Formula, Theory, Remark, Result
Si–amorphous Ga0.7La0.3O1.5 interface, r2SCAN with hybrid band edges, a learned potential made the glass; this method failed its lab check, conduction band offset (Ga0.7La0.3O1.5 relative to Si) 0.481 eV; valence band offset (Si relative to Ga0.7La0.3O1.5) 3.467 eV
HfC/AlGaN2(000-1) stack, r2SCAN with HSE06 band edges, this method failed its lab check, n-SBH 1.81 eV; p-SBH 2.38 eV
monoclinic Cu6Sn5(001) contact on cubic LuNiSb(110), r2SCAN+rVV10 with HSE06 band edges, this method failed a lab check: a barrier's change between two metals on one substrate, n-SBH 0.37 eV; p-SBH -0.02 eV
cubic ZrIr3(110) contact on rhombohedral BaTiO3(11-20), r2SCAN+rVV10 with HSE06 band edges, this method failed a lab check: a barrier's change between two metals on one substrate, n-SBH 0.20 eV; p-SBH 3.46 eV